Simulation summary

ordered AlP0.5As0.5 (space group P3m1, trigonal), +3% uniaxial strain parallel to [0001]
functional: DFT (PBEsol)
energy relative to the unstrained structure: 8.479 meV per atom
uniaxial normal stress (compression negative): 4.217 GPa